compound & symmetry & theory & remark & result \\
\hline
Hf2CrRh & P4/mmm & DFT-r2SCAN & - & magnetisation 0.18 T; spin polarisation at Fermi level -49 % \\
SrBiCoRuO$_{6}$ & Pc & DFT-HSE06 & - & sizes of the largest moments within atomic spheres (Co) 2.61 μB; sizes of the largest moments within atomic spheres (Ru) 1.54 μB; sizes of the largest moments within atomic spheres (O) 0.24 μB \\
K2PuBr5 & Pnma & r2SCAN+U & - & nearest neighbours (Pu–Br) 2.91 Å; nearest neighbours (K–Br) 3.33 Å \\
AuSeTe2 & C2/m & r2SCAN+rVV10 & - & electrons per atom (filled shells, Se 4p) 4.3; band centre from the Fermi level (filled shells, Se 4p) -2.88 eV \\
K$_{3}$TcO$_{2}$(CN)$_{4}$ & P$\bar{1}$ & DFT-r2SCAN & - & electrons per atom (filled shells, O 2p) 4.7; band centre from the valence band top (filled shells, O 2p) -2.38 eV; electrons per atom (filled shells, N 2p) 3.7; band centre from the valence band top (filled shells, N 2p) -2.70 eV \\
YNbO$_{4}$(22$\bar{1}$) [C2/c]/ZrSe$_{2}$(0001) [P$\bar{3}$m1] interface & - & r2SCAN+rVV10 & - & work of separation 0.57 J/m²; shortest distance across 2.08 Å; interface dipole -0.45 eV \\
TiTaNbIr & F$\bar{4}$3m & PET-OMAD-S (machine-learned potential) & - & lowest optical phonon at the zone centre (negative if imaginary) 143.3 cm⁻¹ \\
HfMo$_{3}$Mn$_{8}$ & P3m1 & DFT-r2SCAN & metallic, and in good metals electrons carry most of the heat & bulk over shear modulus 1.20; longitudinal sound speed 5.35 km/s; transverse sound speed 3.36 km/s; mean sound speed 3.70 km/s; Debye temperature 455 K; minimum lattice thermal conductivity 1.1 W/(m K) \\